First-principles data

compound  space group  theory  unit cell volume (6 atoms) [Å³]
intermetallic V$_{4}$MoMn  P$\bar{3}$m1, #164  r2SCAN  81.42